Computed values

According to r2SCAN meta-GGA, intermetallic BaLaFe₈ (I4/mmm) has a maximum atomic magnetic moment μ_max of 2.81 μ_B, a μ0M of 1.24 T, a Fermi-level spin polarization magnitude of 57 % and an energy by which FM order is favored over the best competing order of 113 meV per magnetic atom.

According to r²SCAN+rVV10, NiPdCl6 (R-3) has a maximum atomic magnetic moment μ_max of 1.49 μ_B, a μ0M of 0.00 T and an energy by which FM order is favored over the best competing order of -7 meV per magnetic atom.

According to r²SCAN+U, the sodium beryllium chromium oxide NaBe₂CrO₄ (R3̄m) has a maximum atomic magnetic moment μ_max of 2.37 μ_B, a μ0M of 0.00 T and an energy by which FM order is favored over the best competing order of -83 meV per magnetic atom.

According to r2SCAN meta-GGA, the manganese fluoride MnF₄ (I4₁md) has a maximum atomic magnetic moment μ_max of 2.31 μ_B, a μ0M of 0.62 T and an energy by which FM order is favored over the best competing order of 1 meV per magnetic atom.

At the r²SCAN+rVV10 level, BiMnSe₂Br (C2/m) shows a maximum atomic magnetic moment μ_max of 4.42 μ_B, a μ0M of 0.00 T and an energy by which FM order is favored over the best competing order of -26 meV per magnetic atom.

According to r2SCAN meta-GGA, the strontium cadmium germanide Sr₄CdGe₃ (Pmm2) has a maximum atomic magnetic moment μ_max of 0.03 μ_B, a μ0M of 0.01 T and a Fermi-level spin polarization magnitude of 10 %.

At the r²SCAN+rVV10 level, the vanadium technetium oxide VTc₂O₈ (C2/m) shows a maximum atomic magnetic moment μ_max of 1.44 μ_B, a μ0M of 0.00 T and an energy by which FM order is favored over the best competing order of -139 meV per magnetic atom.

According to r2SCAN meta-GGA, the chromium vanadium selenide Cr₂VSe₄ (P2/m) (remark: the magnetic order is undecided) has a maximum atomic magnetic moment μ_max of 3.17 μ_B, a μ0M of 0.00 T, a Fermi-level spin polarization magnitude of 0.0 % and an energy by which FM order is favored over the best competing order of -1 meV per magnetic atom.

According to r²SCAN+U, CoF4 (R-3) has a maximum atomic magnetic moment μ_max of 2.30 μ_B, a μ0M of 0.54 T and an energy by which FM order is favored over the best competing order of 8 meV per magnetic atom.

At the r²SCAN+rVV10 level, NiTa₂Se₂S₃ (C2/m) shows a maximum atomic magnetic moment μ_max of 0.84 μ_B, a μ0M of 0.00 T, a Fermi-level spin polarization magnitude of 0.0 % and an energy by which FM order is favored over the best competing order of -19 meV per magnetic atom.

According to r2SCAN meta-GGA, AgPdF3 (R-3c) has a maximum atomic magnetic moment μ_max of 1.29 μ_B, a μ0M of 0.00 T and an energy by which FM order is favored over the best competing order of -183 meV per magnetic atom.

According to r²SCAN+U, the lithium nickel iron oxide Li₄NiFe₃O₈ (C2/m) has a maximum atomic magnetic moment μ_max of 3.98 μ_B, a μ0M of 0.00 T and an energy by which FM order is favored over the best competing order of -5 meV per magnetic atom.

At the DFT (PBE) level, Fe3Co4Ge (Im-3m) shows a maximum atomic magnetic moment μ_max of 2.81 μ_B, a μ0M of 1.80 T, a Fermi-level spin polarization magnitude of 39 % and an energy by which FM order is favored over the best competing order of 121 meV per magnetic atom.

At the r2SCAN meta-GGA level, Co₂IO₆ (R3) shows a maximum atomic magnetic moment μ_max of 2.54 μ_B, a μ0M of 0.00 T and an energy by which FM order is favored over the best competing order of -2 meV per magnetic atom.

At the r2SCAN meta-GGA level, the potassium iron oxide KFe₄O₇ (P312) shows a maximum atomic magnetic moment μ_max of 3.56 μ_B, a μ0M of 0.00 T, a Fermi-level spin polarization magnitude of 0.0 % and an energy by which FM order is favored over the best competing order of -412 meV per magnetic atom.

According to DFT (PBE), the manganese chromium telluride MnCrTe₂ (P3̄m1) has a maximum atomic magnetic moment μ_max of 4.01 μ_B, a μ0M of 0.11 T, a Fermi-level spin polarization magnitude of 77 % and an energy by which FM order is favored over the best competing order of -24 meV per magnetic atom.

At the r2SCAN meta-GGA level, intermetallic Ce₂Co₁₅Al₂ (R3̄m) shows a maximum atomic magnetic moment μ_max of 1.83 μ_B, a μ0M of 1.02 T and a Fermi-level spin polarization magnitude of 52 %.

At the DFT (PBE) level, the cesium gadolinium telluride Cs₅GdTe₄ (Pmmn) shows a maximum atomic magnetic moment μ_max of 6.96 μ_B, a μ0M of 0.13 T and an energy by which FM order is favored over the best competing order of 0.0 meV per magnetic atom.

At the r²SCAN+U level, the rubidium iron fluoride Rb₂FeF₅ (Pnma) shows a maximum atomic magnetic moment μ_max of 4.03 μ_B, a μ0M of 0.00 T and an energy by which FM order is favored over the best competing order of -33 meV per magnetic atom. As measured, Rb2FeF5 (Pnma) has an ordered moment of 3.4 μB (for Fe, extrapolated to low temperature, non-collinear, neutron diffraction).

According to r²SCAN+U, the cesium sodium cerium fluoride Cs₇Na₅Ce₄F₂₄ (R3m) (remark: the magnetic order is undecided) has a maximum atomic magnetic moment μ_max of 0.93 μ_B, a μ0M of 0.06 T and an energy by which FM order is favored over the best competing order of 0.0 meV per magnetic atom.

At the DFT (PBE) level, NaVMoCl6 (P312) shows a maximum atomic magnetic moment μ_max of 2.11 μ_B and a μ0M of 0.00 T.

At the r²SCAN+rVV10 level, HfTiSb (I4/mmm) shows a maximum atomic magnetic moment μ_max of 0.09 μ_B, a μ0M of 0.02 T and a Fermi-level spin polarization magnitude of 8 %.

According to r2SCAN meta-GGA, the rhodium hydride Rh₂H (P4̄m2) has a maximum atomic magnetic moment μ_max of 0.73 μ_B, a μ0M of 0.69 T, a Fermi-level spin polarization magnitude of 19 % and an energy by which FM order is favored over the best competing order of 23 meV per magnetic atom.

According to r²SCAN+rVV10, the manganese molybdenum chloride Mn₂MoCl₇ (P1) has a maximum atomic magnetic moment μ_max of 4.41 μ_B and an energy by which FM order is favored over the best competing order of -30 meV per magnetic atom.

According to DFT (PBE), the sodium iron chloride NaFe₂Cl₇ (P2₁) has a maximum atomic magnetic moment μ_max of 3.57 μ_B, a μ0M of 0.00 T and an energy by which FM order is favored over the best competing order of -63 meV per magnetic atom.

According to r2SCAN meta-GGA, intermetallic FeRuIr (P2/m) has a maximum atomic magnetic moment μ_max of 3.22 μ_B, a μ0M of 0.00 T, a Fermi-level spin polarization magnitude of 0.0 % and an energy by which FM order is favored over the best competing order of -173.7 meV per magnetic atom.

At the r²SCAN+U level, the strontium iron oxide Sr₄Fe₂O₇ (C2/m) shows a maximum atomic magnetic moment μ_max of 3.71 μ_B, a μ0M of 0.00 T and an energy by which FM order is favored over the best competing order of -234.8 meV per magnetic atom.

According to r2SCAN meta-GGA, Ir2MnGe (I4/mmm) has a maximum atomic magnetic moment μ_max of 3.73 μ_B, a μ0M of 0.00 T, a Fermi-level spin polarization magnitude of 0.0 % and an energy by which FM order is favored over the best competing order of -58 meV per magnetic atom.

According to r²SCAN+U, the calcium iron oxide Ca₅Fe₃O₁₂ (P1̄) (remark: the magnetic order is undecided) has a maximum atomic magnetic moment μ_max of 3.26 μ_B, a μ0M of 0.61 T, a Fermi-level spin polarization magnitude of 29 % and an energy by which FM order is favored over the best competing order of 1 meV per magnetic atom.

At the r2SCAN meta-GGA level, the potassium copper aluminum fluoride KCuAlF₆ (P4̄2₁m) shows a maximum atomic magnetic moment μ_max of 0.71 μ_B, a μ0M of 0.00 T and an energy by which FM order is favored over the best competing order of -115 meV per magnetic atom.

At the HSE06 hybrid DFT level, LiMn(O2)(PO4) (P42/m) shows a maximum atomic magnetic moment μ_max of 2.65 μ_B, a μ0M of 0.00 T and an energy by which FM order is favored over the best competing order of -23 meV per magnetic atom.

According to r²SCAN+rVV10, VO(OH)₂ (C2/c) has a maximum atomic magnetic moment μ_max of 0.71 μ_B, a μ0M of 0.00 T and an energy by which FM order is favored over the best competing order of -2.5 meV per magnetic atom.